Calculated properties

dolomite (CaMg(CO₃)₂); PBE; static dielectric constant: 8.1; vs experiment: static permittivity 8 (dolomite)
Cu5Sn2S7 (space group C2), (20-1) surface, ending in Cu over S; r2SCAN; work function: 5.18 eV
β-Al₀.₅Ga₁.₅O₃/β-AlIn₀.₅Ga₀.₅O₃ interface, strained to β-Ga₂O₃ (2̄01); a dielectric-dependent hybrid + SOC (remark: this method failed a lab check: barrier for holes); hole barrier from the first layer into the second: -0.237 eV
YScInGa (space group F4̄3m); r2SCAN; unscreened plasma energy of free electrons: 3.86 eV; lowest plasmon: 13.29 eV; plasmonic quality −ε1/ε2 at 633 nm: 0.04; sunlight absorbed by an opaque piece: 41 %; daylight through a 10 nm film: 18 %; mean interband ε2 from 800 to 2500 nm: 31
La8SiP3Cl4 (space group R-3m); r²SCAN+rVV10; wavelength (dip in reflectance): 480 nm; reflectance (dip in reflectance): 18 %
K₂Cd₂OSe₂ (space group C2/m), -3% (010) biaxial strain; evGW@r²SCAN; calculated band gap: 2.92 eV
Mo₃PtS₇Te (space group Pm), uniaxial strain ∥ [100]: -2.4%; OFR2; calculated band gap: 0.00 eV
PdAuGa₂ (space group C2/m); r2SCAN; resistivity times mean free path along worst axis: 14.9 ×10⁻¹⁶ Ω m²
C₁₄H₁₆N₁₄Zn (space group C2/m); r²SCAN+rVV10; elastic constant (C44): 2.1 GPa; elastic constant (C55): 5.5 GPa; elastic constant (C66): 1.5 GPa; elastic constant (C15): -0.9 GPa; elastic constant (C25): 2.9 GPa; elastic constant (C35): -2.2 GPa
LaPt₂Sb (space group Pnma); r2SCAN; states at Fermi level with spin-orbit coupling: 0.17 per eV per atom
PdAg₂S (space group Cmcm), (110) face, top layer Ag, then S, Ag and 2 Pd; r2SCAN; outer atoms move out from slab middle (Ag): -0.36 Å
TiCo₅ (space group P6̄2m); PBEsol (remark: without LO-TO splitting); highest zone-center phonon frequency: 283 cm-1
Cu₂SiS₃ (space group Cmc2₁), temperature: 300, grain: 30; Boltzmann equation in r²SCAN+rVV10; mean lattice thermal conductivity at 300 K by the Boltzmann equation in r2SCAN: 6.49 W/(m K); lattice thermal conductivity in its worst direction at 300 K by the Boltzmann equation in r2SCAN: 6.25 W/(m K); ratio of the best direction's lattice thermal conductivity to the worst's at 300 K by the Boltzmann equation in r2SCAN: 1.11; mean width of the phonons, as a share of their frequency, at 300 K by the Boltzmann equation in r2SCAN: 2.60 %; share of the lattice thermal conductivity that is tunnelling between modes at 300 K by the Boltzmann equation in r2SCAN: 2.00 %; mean lattice thermal conductivity in grains of 30 nm at 300 K by the Boltzmann equation in r2SCAN: 1.40 W/(m K); vs experiment: thermal conductivity 2.3 W/(m K) (high-temperature form, 300 K)
Na₃SF (space group Pnma); r2SCAN; volume: 17.3 Å³/atom
Ra₂ZnF₆ (space group I4/mmm); HSE06; calculated band gap: 7.07 eV
Ca2Ir3PdGa4 (space group P-4m2); r2SCAN; interband ε2 (0.5 eV): 59; interband ε2 (0.75 eV): 60; interband ε2 (1 eV): 39; interband ε2 (1.25 eV): 30; interband ε2 (1.5 eV): 27; interband ε2 (2 eV): 22